First-principles data

With PET-OMat-S (machine-learned potential), we obtain for HfZrSi (No. 139) (cell parameters taken from ZrTiSi) a bulk modulus B0 of 175 GPa.

With HSE06 + spin-orbit coupling, we obtain for conduction electrons in scheelite VLuO4 a thermopower S with 1e+18 carriers/cm³ at 600 K of -722 μV K⁻¹, a thermopower S with 1e+19 carriers/cm³ at 600 K of -524 μV K⁻¹, a thermopower S with 1e+20 carriers/cm³ at 600 K of -329 μV K⁻¹ and a thermopower S with 1e+21 carriers/cm³ at 600 K of -159 μV K⁻¹.

With r2SCAN+U, we obtain for CrPdF6 (No. 2) (T/K = 600) a lattice thermal conductivity of 4.7 W m⁻¹ K⁻¹, a phonon thermal conductivity of the isotopically pure crystal of 4.7 W m⁻¹ K⁻¹, a lattice thermal conductivity of a polycrystal with 100 nm grains of 4.0 W m⁻¹ K⁻¹, a lattice heat diffusivity of 1.4 mm²/s, a volumetric specific heat at constant volume of 3.28 MJ/(m³ K) and an anharmonic linewidth/frequency (heat-capacity-weighted, %) of 5.3.

With vdW-DF-cx, we obtain for Zr4ZnCd (P4/nmm) a DOS within ~0.4 eV of EF of 0.963 states/eV per atom.

With r2SCAN+U and HSE06, we obtain for MnZn2CaF8 (No. 82) a wavenumber of the most intense infrared band of 411 cm-1, an absolute infrared intensity of the most intense band of 844 km/mol, an infrared intensity sum of 2863 km/mol and a maximum polar-mode LO frequency ωLO of 523 cm-1.

With r2SCAN+rVV10, we obtain for RbCuUTe3 (Cmcm) a magnetic moment of 0.0 Bohr magnetons per atom.

Calculations on BaSrPtCl (P21/m) with PBEsol yield a Debye characteristic temperature from elastic data of 163.4 K.

Calculations on CdCa2SO6 (No. 148) with SCAN+rVV10 yield an effective mass of electrons of 0.48 m_0.

Calculations on the (010) surface plane of RhNdSi2 (No. 63) (top layer Rh, then 2 Si and, on the other side, top layer Nd, then Si) with r2SCAN yield an averaged surface energy E_surf of 1.67 J/m^2 and a mean surface stress (fxx + fyy)/2 (tension positive) of -0.7 N/m.

With r2SCAN, we obtain for the (001) surface plane of AgY2Se (No. 63) (top layer AgY2Se, then AgY2Se) a vertical relaxation of surface silver (negative towards the centre of the slab) of 0.14 Å and a vertical relaxation of surface selenium (negative towards the centre of the slab) of 0.01 Å.

With r2SCAN, we obtain for Cu6TaNbS8 (P-4m2) a centre wavenumber of the strongest Raman band of 410 cm-1, an area percentage of the strongest Raman peak of 24, a Raman efficiency dS/dΩ of the most intense line of 810 ×10⁻⁹ per cm per sr, a Raman scattering efficiency integrated over the whole spectrum of 3300 ×10⁻⁹ per cm per sr and an average electronic dielectric constant of 5.97.

Calculations on amorphous Ge27As6Se40Te27 with r2SCAN+rVV10 (remark: a learned potential made the glass) yield a mass density ρm of 4.716 g cm⁻³, a Young's modulus E of 17.971 GPa, an average coordination number of 2.623, a bond length (mean) of 2.494 Å and a per-atom formation energy of -0.083 eV per atom.